First-principles data

Formula & Space group & Case & experiment & Functional & Remark & Result \\
\hline
tetragonal NiPt$_{8}$ & I4/mmm, #139 & (100) slab, 12.3 Å film & - & DFT (r2SCAN) & doubtful & E$_{surf}$ 2.17 J/m² \\
rhombohedral ordered Mg$_{0.8}$Zn$_{0.2}$Se & R3m, #160 & - & - & hybrid DFT (HSE06) & - & atomic volume 25.6 Å^3/atom \\
rutile ZnF2 & P42/mnm & Nd on Zn's site, in the growth that favours it most & - & r2SCAN with HSE06 band edges & - & formation energy ΔE$_{f}$ with the Fermi level at the center of the bandgap 0.01 eV \\
triclinic Cr$_{10}$BaS$_{16}$ & P$\bar{1}$, #2 & - & - & DFT (r2SCAN) & - & formation energy per atom -1.18 eV atom⁻¹ \\
orthorhombic RhCeAs & Pnma, #62 & - & - & DFT (r2SCAN) & in its own antiferromagnetic order & net spin moment 0.00 μB per atom \\
orthorhombic Au$_{6}$LaCa$_{5}$ & Cmmm, #65 & - & - & DFT (r2SCAN) & - & electric field gradient V$_{zz}$ at La 1.18 ×10²¹ V/m²; La quadrupolar asymmetry parameter η$_{Q}$ 0.93; size of the La NMR quadrupolar coupling C$_{Q}$ 5.87 MHz; highest nuclear quadrupole resonance frequency of lanthanum 1.14 MHz \\
CaZn2Al4 & Cmmm & - & - & DFT (r2SCAN) & - & intraband plasma frequency 6.19 eV; √⟨v_F²⟩ 9.34 ×10⁵ m/s; ρ$_{0}$ × λ 13.0 ×10⁻¹⁶ Ω m²; ħω_p,min 4.51 eV; maximum Drude plasma frequency 6.89 eV; electrical resistivity times electron mean free path (ρ·λ) for transport along the best axis 10.2 ×10⁻¹⁶ Ω m² \\
rhombohedral Pt$_{2}$Rh$_{7}$La$_{3}$ & R$\bar{3}$m, #166 & - & - & DFT (r2SCAN) & - & avg. Bader vol. (La) 19.7 Å^3; avg. Bader vol. (Rh) 17.7 Å^3; avg. Bader vol. (Pt) 18.4 Å^3 \\
tetragonal MnAg$_{2}$SiS$_{4}$ & I$\bar{4}$2m, #121 & - & - & DFT (r2SCAN) & - & atomic volume 21.4 Å^3/atom \\
orthorhombic Ir$_{2}$Ti$_{2}$Sc & Cmcm, #63 & - & - & DFT (r2SCAN) & - & calculated VBM–CBM gap 0.00 eV \\
NaCl-type barium selenide & - & - & refractive index 2.268 (B1, at 589 nm) & HSE06+D3 & of the electrons alone, at long wavelengths & optical index n 2.19; optical anisotropy Δn 0.000 \\
tetragonal BiCuPd$_{6}$ & P4/mmm, #123 & - & - & DFT (r2SCAN) & - & intraband plasma frequency 3.38 eV; √⟨v_F²⟩ 3.06 ×10⁵ m/s; ρ$_{0}$ × λ 15.9 ×10⁻¹⁶ Ω m²; ħω_p,min 3.04 eV; maximum Drude plasma frequency 3.98 eV; electrical resistivity times electron mean free path (ρ·λ) for transport along the best axis 10.8 ×10⁻¹⁶ Ω m² \\
orthorhombic Al$_{9}$Ag$_{2}$Sr$_{3}$ & Immm, #71 & - & - & DFT (r2SCAN) & - & real part of the dielectric constant at a wavelength of 633 nm -3.8; dielectric loss factor ε″ at 633 nm wavelength 27 \\
hexagonal Sn$_{2}$RuY$_{6}$ & P$\bar{6}$2m, #189 & - & - & DFT (r2SCAN) & - & normalized volume derivative of the magnetic moment, (V/M)(dM/dV) 0.67; bulk modulus 65.5 GPa \\
triclinic In$_{2}$ZnTeS$_{3}$ & P1, #1 & - & - & r2SCAN+rVV10 & - & linear pressure coefficient of E$_{g}$ 24.1 meV/GPa; calculated slope of E$_{g}$ versus the natural logarithm of volume -0.94 eV; calculated V(∂E$_{g}$^dir/∂V) -0.94 eV; bulk modulus 38.9 GPa \\
BaMgO2 & P4/nmm & N on O's site, site 2c at 0.25 0.25 0.66 & - & hybrid DFT (HSE06) & - & transition level ε(+1/0) measured from the VBM 1.01 eV; transition level ε(+1/0) measured down from the CBM 3.18 eV; transition level ε(0/-1) measured from the VBM 2.45 eV; transition level ε(0/-1) measured down from the CBM 1.73 eV \\
hexagonal CdBr$_{2}$(0001) [4H polytype]/orthorhombic Ag$_{2}$BaSnS$_{4}$(100) heterointerface, lattice match 2 & - & - & - & r2SCAN+rVV10 with HSE06 band edges & - & barrier height for holes going from CdBr$_{2}$ to Ag$_{2}$BaSnS$_{4}$ -2.88 eV; barrier height for electrons going from Ag$_{2}$BaSnS$_{4}$ to CdBr$_{2}$ -0.311 eV \\
tetragonal YPS$_{4}$ (yttrium thiophosphate) & I4$_{1}$/acd, #142 & interstitial H ($\mathrm{H_{i}}$) & - & r2SCAN with HSE06 band edges & - & ZPL position for hole capture by a center of charge -1 1.97 eV; Franck–Condon relaxation energy on hole trapping by the -1 charge state 1.17 eV; vertical emission energy for radiative hole capture by the -1 state 0.80 eV; full width at half maximum of the emission band at 300 K for hole capture at charge -1 0.61 eV \\
rock-salt rubidium iodide & - & - & cohesive energy 2.7 eV per atom, density 3.55 g/cm³ (NaCl type), formation enthalpy -334 kJ/mol (cubic, 298 K) & r2SCAN+rVV10 & - & energy above the convex hull 0.0 meV per atom; E$_{coh}$ 2.85 eV atom⁻¹; crystal density 3.62 g cm⁻³; spin-orbit-corrected formation energy per atom -1.697 eV atom⁻¹ \\
tetragonal IrCo$_{2}$Fe & P4/mmm, #123 & - & - & DFT (r2SCAN) & - & electric field gradient V$_{zz}$ at Fe 2.17 ×10²¹ V/m²; Fe quadrupolar asymmetry parameter η$_{Q}$ 0.00; electric field gradient V$_{zz}$ at Co 2.95 ×10²¹ V/m²; Co quadrupolar asymmetry parameter η$_{Q}$ 0.65; size of the Co NMR quadrupolar coupling C$_{Q}$ 29.9 MHz; highest nuclear quadrupole resonance frequency of cobalt 6.13 MHz \\
Na2PaBr6 & P42/mnm & - & - & r2SCAN+rVV10 & - & net spin moment 0.11 μB per atom \\
orthorhombic Pt$_{4}$Rh$_{9}$Ti$_{11}$ & Cmmm, #65 & - & - & DFT (r2SCAN) & - & total spin moment M$_{spin}$ with spin–orbit coupling (SOC) 1.39 μB per formula unit \\
monoclinic Zr$_{2}$O$_{9}$As$_{2}$ & C2/m, #12 & - & - & DD-r2SCANH with spin-orbit coupling & - & calculated VBM–CBM gap 7.94 eV \\
InBiO2 & R-3m & (10-10) surface, 8.7 Å film & - & DFT-PBEsol & - & calculated VBM–CBM gap 0.00 eV \\
hexagonal MgTe (magnesium telluride) & P6$_{3}$/m, #176 & at 300 K & - & r2SCAN+rVV10 & - & phononic part of the thermal conductivity for heat flow along the crystallographic a axis 1.3 W m⁻¹ K⁻¹; κ$_{lat}$ (b axis) 1.3 W m⁻¹ K⁻¹; c-axis lattice thermal conductivity 3.2 W m⁻¹ K⁻¹ \\
tetragonal K$_{2}$CaZr(C$_{2}$O$_{4}$)$_{4}$·8H$_{2}$O & I$\bar{4}$, #82 & - & - & hybrid DFT (HSE06) & - & calculated minimum direct band gap 4.92 eV \\
monoclinic HgMg$_{2}$Se$_{3}$ & Cc, #9 & - & - & r2SCAN+rVV10 & without LO-TO splitting & maximum zone-center phonon frequency (no LO-TO splitting) 303 cm^-1 \\
orthorhombic DySBr & Pmmn, #59 & - & - & r2SCAN+rVV10 & - & bulk modulus B 27 GPa \\
monoclinic ReO$_{3}$Cl & P2$_{1}$/c, #14 & - & - & r2SCAN+rVV10 & - & size of the Cl NMR quadrupolar coupling C$_{Q}$ 34.0 MHz; highest nuclear quadrupole resonance frequency of chlorine 17.0 MHz \\
triclinic MnTlF$_{6}$ & P$\bar{1}$, #2 & - & - & r2SCAN+U & - & antiferromagnetic transition temperature 4.9 K; magnetic ordering temperature in the mean-field approximation 7.4 K; Curie-Weiss temperature θ$_{CW}$ -6.5 K; magnon energy bandwidth 1.3 meV; highest magnon speed 0.54 km s⁻¹; lowest magnon velocity 0.15 km s⁻¹ \\
orthorhombic ScZrY$_{2}$P$_{2}$ & Immm, #71 & -1.6% biaxial strain in the (001) plane & - & DFT (r2SCAN) & - & lowest q = 0 optical phonon frequency ν$_{opt}$ (minus sign if imaginary) 126.8 cm^-1 \\
tetragonal Ni$_{2}$PdWGe$_{2}$ & P4mm, #99 & - & - & SCAN & doubtful: it includes the strain energy of another functional's geometry & formation energy per atom -0.13 eV atom⁻¹ \\